{"formula": "B2 PdAl", "sg": "Pm-3m", "xc": "MS2", "unit-cell volume [Å³]": 28.28, "number of formula units Z": 1, "volume per atom [Å³]": 14.14}
{"formula": "Mn5O24Si8Zr", "sg": "C222", "xc": "r2SCAN+U+rVV10", "unit-cell volume [Å³]": 812.4, "number of atoms in the cell": 76, "volume per atom [Å³]": 10.69}